First-principles data

Task: estimate the r2SCAN result for Cu2SiSr [R-3m].
Answer: light transmittance τv of a 10 nm layer 42 %, width of the energy range where the principal components of Re ε differ in sign 0.00 eV and absorptive part ε2 of the interband dielectric function averaged from 800 to 2500 nm 14